r2SCAN meta-GGA predicts that BaMnIrP2 in I-4m2 has a net magnetic moment μ of 0.0 μ_B/atom. r2SCAN meta-GGA gives Ta<sub>2</sub>W<sub>3</sub>Zn in P4/nmm (remark: the magnetic order is undecided) a net magnetic moment μ of 0.1 μ_B/atom. r2SCAN meta-GGA predicts that Ba12Sr3Mg in P4/mmm has a net magnetic moment μ of 0.0 μ_B/atom. r2SCAN-L gives Mn<sub>2</sub>C in Pnnm a net magnetic moment μ of 1.6 μ_B/atom. r2SCAN meta-GGA gives ZrNiAsH in P-6m2 a net magnetic moment μ of 0.0 μ_B/atom. r2SCAN meta-GGA gives WCr2Ga in P4/mmm a net magnetic moment μ of 0.7 μ_B/atom. r2SCAN meta-GGA gives Ni<sub>2</sub>TiSn in Fm-3m a net magnetic moment μ of 0.0 μ_B/atom. r2SCAN meta-GGA predicts that YIn<sub>2</sub>CrS<sub>6</sub> in R3 has a net magnetic moment μ of 0.0 μ_B/atom. r2SCANh predicts that TaCu<sub>3</sub>Po<sub>4</sub> in P-43m has a net magnetic moment μ of 0.0 μ_B/atom. r2SCAN meta-GGA predicts that CrAu<sub>5</sub> in Amm2 has a net magnetic moment μ of 0.0 μ_B/atom. r2SCAN+rVV10 gives Ca<sub>2</sub>Ga<sub>2</sub>SiO<sub>6</sub>(OH)<sub>2</sub> in I-42m a net magnetic moment μ of 0.0 μ_B/atom. r2SCAN+rVV10 gives Mg(BF4)3 in P63/m a net magnetic moment μ of 0.1 μ_B/atom. HSE06 hybrid DFT predicts that LuMoO<sub>4</sub> in P2/c has a net magnetic moment μ of 0.0 μ_B/atom. DFT-LDA gives AlCoRuNi in Pmmm a net magnetic moment μ of 0.6 μ_B/atom. r2SCANh gives Mg<sub>7</sub>CdGe<sub>8</sub>As<sub>12</sub>P<sub>4</sub> in P1 a net magnetic moment μ of 0.0 μ_B/atom. DFT (PBEsol) gives CrRuFeAl in F-43m a net magnetic moment μ of 0.2 μ_B/atom. r2SCAN meta-GGA gives Ba2SrZn in P4/mmm a net magnetic moment μ of 0.1 μ_B/atom. r2SCAN+rVV10 predicts that Rb2Pt3NpS6 in Fmmm has a net magnetic moment μ of 0.0 μ_B/atom. r2SCAN meta-GGA gives MnPd<sub>9</sub>Zn<sub>2</sub> in P4/mmm a net magnetic moment μ of 0.0 μ_B/atom. r2SCAN+U predicts that Ba<sub>5</sub>Mn<sub>5</sub>O<sub>14</sub> in Ama2 has a net magnetic moment μ of 0.0 μ_B/atom. rVV10 gives C15 ZrV<sub>2</sub> in Fd-3m a net magnetic moment μ of 0.0 μ_B/atom. WC gives manganese selenide (MnSe) in P6<sub>3</sub>/mmc (remark: not the ground state) a net magnetic moment μ of 1.9 μ_B/atom. r2SCAN meta-GGA gives Ni<sub>2</sub>(PO<sub>4</sub>)F in P2<sub>1</sub>/c a net magnetic moment μ of 0.0 μ_B/atom. TM gives iron selenide (FeSe) in P6<sub>3</sub>/mmc (remark: not the ground state) a net magnetic moment μ of 1.4 μ_B/atom.